I4/mmm Na2HgO2(001) on C2/m Zn2V2O7(110)
functional: r2SCAN+rVV10 with HSE06 band edges
valence-band offset (Na2HgO2 minus Zn2V2O7): 2.17 eV
conduction-band offset (Na2HgO2 minus Zn2V2O7): 1.51 eV

Y2NiPt4Si3 (P-4m2, No. 115)
functional: DFT (r2SCAN)
mean Bader atomic volume of yttrium: 14.7 Å3
mean Bader atomic volume of nickel: 12.3 Å3
mean Bader atomic volume of platinum: 23.4 Å3
mean Bader atomic volume of silicon: 11.6 Å3

TiW4Si10 (I4/mmm, No. 139)
functional: DFT (r2SCAN)
V_zz(Ti): -0.59 ×10²¹ V/m²
quadrupole asymmetry parameter for titanium: 0.00
absolute value of eQV_zz/h at the titanium nucleus: 3.50 MHz
Ti NQR frequency ν_NQR (highest line): 0.749 MHz

Zr2Mo3WO16 (P1), +0.5% biaxial strain in the (001) plane
functional: DFT (r2SCAN)
average volume per atom: 13 Å3/atom

AgBSe2 (Cc, No. 9)
functional: DFT (r2SCAN)
11 component of the elastic stiffness tensor in Voigt notation: 31.6 GPa
12 component of the elastic stiffness tensor in Voigt notation: 14.9 GPa
13 component of the elastic stiffness tensor in Voigt notation: 32.4 GPa
22 component of the elastic stiffness tensor in Voigt notation: 55.5 GPa
23 component of the elastic stiffness tensor in Voigt notation: 36.7 GPa
33 component of the elastic stiffness tensor in Voigt notation: 88.3 GPa

NaScS2 (R-3m)
functional: DFT (r2SCAN)
heat of formation: -2.0 eV/atom

Zr2Rh (I4/mcm, No. 140)
functional: DFT (r2SCAN)
electron occupation of the 4d subshell per zirconium atom: 3.0
zirconium 4d band centre (filled states only, Fermi level at zero): -1.74 eV
electron occupation of the 4d subshell per rhodium atom: 8.3
rhodium 4d band centre (filled states only, Fermi level at zero): -3.14 eV

GaAs/Ge0.9375Si0.0625, (110) orientation, at the in-plane lattice constant of GaAs
functional: HSE06 with spin–orbit coupling
remark: this method failed a lab check: barrier for electrons
conduction-band offset (Ge0.9375Si0.0625 minus GaAs): -0.031 eV

Sc5Sb4Se (Immm, No. 71)
functional: DFT (r2SCAN)
principal plasma energy ratio ħω_p,mid/ħω_p,max: 1
flat-surface solar absorptance: 58 %
visible light transmittance of a film 10 nm thick: 31 %
plasmonic quality factor −ε_1/ε_2 at 633 nm: 0.00
R at 633 nm: 41 %
reflectance difference between polarizations at 633 nm: 0 points

Mg3Si6P8 (P4332, No. 212), phosphorus vacancy (VP), site 24e at 0.11 0.14 0.38, in the growth that favours it most
functional: r2SCAN with HSE06 band edges
remark: further charges may be stable
E_form at the VBM (q = +1): 0.74 eV
E_form at the VBM (q = 0): 2.00 eV
E_form at the VBM (q = -1): 3.53 eV

Zr2InN(0001)/PrH2(111)
functional: r2SCAN+rVV10
work of separation: 2.16 J/m²
shortest interatomic distance across the interface: 2.12 angstrom
work function difference (Zr2InN minus PrH2): 1.78 eV

Sr2Zn2In (C2/c, No. 15)
functional: DFT (r2SCAN)
imaginary part of the dielectric constant due to interband transitions at 3 eV: 6.1
imaginary part of the dielectric constant due to interband transitions at 5 eV: 4.1

AlP/AlP0.4375As0.5625, (001) orientation, at the in-plane lattice constant of Al0.5625Ga0.4375P
functional: HSE06 with spin–orbit coupling
conduction-band offset (AlP0.4375As0.5625 minus AlP): 0.056 eV
valence-band offset (AlP minus AlP0.4375As0.5625): -0.453 eV
calculated band gap E_g of AlP: 2.231 eV
calculated band gap E_g of AlP0.4375As0.5625: 1.833 eV

Ca3Zn4Si4 (Immm)
functional: DFT (r2SCAN)
CIELAB lightness L*: 79
CIELAB a*: -1
colour coordinate b*: -2
CIELAB chroma: 2

Sr3Ga2SnGe (Imm2)
functional: PET-OMAD-S (machine-learned potential)
wavenumber of the lowest-lying optical phonon at the Brillouin zone centre (negative if imaginary): 43.77 cm⁻¹

La2Ru2Ga2B (C2/m)
functional: DFT (r2SCAN)
N_5d(E_F) of La in states/(eV·La atom): 0.79
N_4f(E_F) of La in states/(eV·La atom): 0.075
N_4d(E_F) of Ru in states/(eV·Ru atom): 0.51
N_4s(E_F) of Ga in states/(eV·Ga atom): 0.050
N_4p(E_F) of Ga in states/(eV·Ga atom): 0.50
N_2p(E_F) of B in states/(eV·B atom): 0.25